Computed values

monoclinic Bi2GeO5 (C2/c), conduction-band electrons by r2SCAN + SOC -> highest power factor over relaxation time (300 K) 6.7 ×10¹⁰ W/(m K² s), highest power factor over relaxation time (600 K) 10 ×10¹⁰ W/(m K² s)
α-plumbic oxide, conduction-band electrons by r2SCAN + SOC (remark: The undoped crystal's own electrons and holes change the coefficient by 10 μV/K or more up to 10¹⁹ per cm³ at 300 K, up to 10¹⁹ at 600 K and up to 10²⁰ at 900 K, and the second set's often at heavier doping and lower temperature too. Those values hang on the overlap, and on giving electrons and holes the same relaxation time. r2SCAN can close a real gap) -> highest power factor over relaxation time (300 K) 1.7 ×10¹⁰ W/(m K² s), highest power factor over relaxation time (600 K) 3.7 ×10¹⁰ W/(m K² s), highest power factor over relaxation time (900 K) 6.4 ×10¹⁰ W/(m K² s)
Rb2Hg2PdBr8 (C2/m), electrons by r2SCAN + SOC -> highest power factor over relaxation time (300 K) 14 ×10¹⁰ W/(m K² s), highest power factor over relaxation time (600 K) 19 ×10¹⁰ W/(m K² s), highest power factor over relaxation time (900 K) 21 ×10¹⁰ W/(m K² s)
monoclinic Ta3YN6 (P21/m), holes by HSE06 + SOC -> highest power factor over relaxation time (with a coefficient of at least 100 microvolt per K, 300 K) 6.4 ×10¹⁰ W/(m K² s)
Sr6Te3SeS2 (C2/m), holes by r2SCAN + SOC -> highest power factor over relaxation time (with a coefficient of at least 100 microvolt per K, 300 K) 2.8 ×10¹⁰ W/(m K² s), highest power factor over relaxation time (with a coefficient of at least 100 microvolt per K, 600 K) 9.3 ×10¹⁰ W/(m K² s)
Bi2O2S (Pnnm), holes by r2SCAN + SOC (remark: The undoped crystal's own electrons and holes change the coefficient by 10 μV/K or more up to 10¹⁸ per cm³ at 900 K, and the second set's often at heavier doping and lower temperature too. Those values hang on the gap, and on giving electrons and holes the same relaxation time. r2SCAN usually makes a gap too narrow. HSE06 gives these bands a gap of 1.25 eV) -> highest power factor over relaxation time (300 K) 26 ×10¹⁰ W/(m K² s), highest power factor over relaxation time (600 K) 75 ×10¹⁰ W/(m K² s), highest power factor over relaxation time (900 K) 100 ×10¹⁰ W/(m K² s)
CaAg2S2 (P-3m1), electrons by r2SCAN + SOC -> highest power factor over relaxation time (300 K) 1.8 ×10¹⁰ W/(m K² s), highest power factor over relaxation time (600 K) 5.0 ×10¹⁰ W/(m K² s), highest power factor over relaxation time (900 K) 9.0 ×10¹⁰ W/(m K² s)
sodalite-type C4A3, holes by HSE06 + SOC (remark: The holes are so heavy that they may hop rather than move in bands, which the calculation assumes) -> highest power factor over relaxation time (300 K) 1.1 ×10¹⁰ W/(m K² s), highest power factor over relaxation time (600 K) 1.4 ×10¹⁰ W/(m K² s), highest power factor over relaxation time (900 K) 2.6 ×10¹⁰ W/(m K² s)
rhombohedral magnesium orthovanadate (R-3m), holes by r2SCAN + SOC -> highest power factor over relaxation time (300 K) 24 ×10¹⁰ W/(m K² s), highest power factor over relaxation time (600 K) 36 ×10¹⁰ W/(m K² s), highest power factor over relaxation time (900 K) 41 ×10¹⁰ W/(m K² s)
tetragonal NbGaSr2O6 (I4/m), conduction-band electrons by r2SCAN + SOC -> highest power factor over relaxation time (300 K) 25 ×10¹⁰ W/(m K² s), highest power factor over relaxation time (600 K) 48 ×10¹⁰ W/(m K² s), highest power factor over relaxation time (900 K) 56 ×10¹⁰ W/(m K² s)
orthorhombic PdTl2Se2 (Pbam), holes by r2SCAN + SOC (remark: The undoped crystal's own electrons and holes change the coefficient by 10 μV/K or more up to 10²⁰ per cm³ at 300 K, up to 10²⁰ at 600 K and up to 10²¹ at 900 K, and the second set's often at heavier doping and lower temperature too. Those values, of which some even have their sign reversed, hang on the overlap, and on giving electrons and holes the same relaxation time. r2SCAN can close a real gap. HSE06 gives these bands a gap of 0.11 eV) -> highest power factor over relaxation time (300 K) 7.7 ×10¹⁰ W/(m K² s), highest power factor over relaxation time (600 K) 18 ×10¹⁰ W/(m K² s), highest power factor over relaxation time (900 K) 22 ×10¹⁰ W/(m K² s)
tetragonal Ca4Sb2S (I-42d), holes by r2SCAN + SOC -> highest power factor over relaxation time (with a coefficient of at least 100 microvolt per K, 300 K) 2.7 ×10¹⁰ W/(m K² s)
monoclinic InSb3S6 (P21/m), holes by r2SCAN + SOC (remark: The undoped crystal's own electrons and holes change the coefficient by 10 μV/K or more up to 10¹⁸ per cm³ at 900 K, and the second set's often at heavier doping and lower temperature too. Those values hang on the gap, and on giving electrons and holes the same relaxation time. r2SCAN usually makes a gap too narrow. HSE06 gives these bands a gap of 1.73 eV) -> highest power factor over relaxation time (300 K) 11 ×10¹⁰ W/(m K² s), highest power factor over relaxation time (600 K) 20 ×10¹⁰ W/(m K² s), highest power factor over relaxation time (900 K) 27 ×10¹⁰ W/(m K² s)
cubic Cd7MgTe8 (F-43m), holes by r2SCAN + SOC -> highest power factor over relaxation time (300 K) 6.1 ×10¹⁰ W/(m K² s), highest power factor over relaxation time (600 K) 17 ×10¹⁰ W/(m K² s), highest power factor over relaxation time (900 K) 29 ×10¹⁰ W/(m K² s)
tetragonal magnesium germanium diarsenide (I-42d), holes by HSE06 + SOC -> highest power factor over relaxation time (with a coefficient of at least 100 microvolt per K, 300 K) 6.0 ×10¹⁰ W/(m K² s)
monoclinic RuBiSe (P21/c), holes by r2SCAN + SOC (remark: The undoped crystal's own electrons and holes change the coefficient by 10 μV/K or more up to 10¹⁹ per cm³ at 600 K and up to 10²⁰ at 900 K, and the second set's often at heavier doping and lower temperature too. Those values, of which some even have their sign reversed, hang on the gap, and on giving electrons and holes the same relaxation time. r2SCAN usually makes a gap too narrow. HSE06 gives these bands a gap of 0.80 eV) -> highest power factor over relaxation time (300 K) 17 ×10¹⁰ W/(m K² s), highest power factor over relaxation time (600 K) 36 ×10¹⁰ W/(m K² s), highest power factor over relaxation time (900 K) 41 ×10¹⁰ W/(m K² s)